Calculated properties

Compound & Space group & Theory & Result \\
\hline
Zr2CuAl5 & P4/mmm & r²SCAN & mean surface energy of the equilibrium morphology 1.71 J/m^2; flatness of the equilibrium crystal habit 1; elongation of the equilibrium crystal habit 1.06; sphericity of the Wulff shape 0.94; formation energy of a 5 nm nanoparticle -0.281 eV atom⁻¹ \\
ScTi₂N₃ & P-3m1 & r²SCAN & mean surface energy of the equilibrium morphology 1.46 J/m^2; Wulff area fraction of the main facet family 100 %; flatness of the equilibrium crystal habit 1.001; elongation of the equilibrium crystal habit 1; sphericity of the Wulff shape 0.81; formation energy of a 5 nm nanoparticle -1.889 eV atom⁻¹ \\
CsYTe₂ & R-3m & r2SCAN+rVV10 & mean surface energy of the equilibrium morphology 0.38 J/m^2; Wulff area fraction of the main facet family 79 %; flatness of the equilibrium crystal habit 1; elongation of the equilibrium crystal habit 1.04; sphericity of the Wulff shape 0.86; formation energy of a 5 nm nanoparticle -1.544 eV atom⁻¹ \\